Crystal & Space group & Functional & Result \\
\hline
orthorhombic Nb$_{4}$Co & Fmmm & r²SCAN & unit-cell volume (20 atoms) 328.2 Å³ \\
tetragonal Sr$_{2}$PbTiO$_{6}$ & I4/m & PBE & unit-cell volume (20 atoms) 275.2 Å³ \\
sulvanite Cu$_{3}$NbSe$_{4}$ & P$\bar{4}$3m & r2SCAN+D3(BJ)-ATM & unit-cell volume 177.3 Å³; number of atoms in the cell 8; volume per atom 22.17 Å³ \\
Ca4CuAgN2 & Amm2 & r²SCAN & unit-cell volume (16 atoms) 314.1 Å³; volume per atom 19.63 Å³ \\
Y3Pd4 & R-3 & r²SCAN & unit-cell volume (hexagonal axes) 864.4 Å³; number of formula units Z 6; volume per atom 20.58 Å³ \\
cubic YB$_{12}$ & Fm$\bar{3}$m & r²SCAN & unit-cell volume 420.2 Å³; number of atoms in the cell 52 \\
rhombohedral MgHfO$_{3}$ & R32 & r²SCAN & unit-cell volume (hexagonal axes, 30 atoms) 361.2 Å³; volume per atom 12.04 Å³ \\
L12 MnPd$_{3}$ & Pm$\bar{3}$m & PBE & unit-cell volume 60.29 Å³; number of formula units Z 1 \\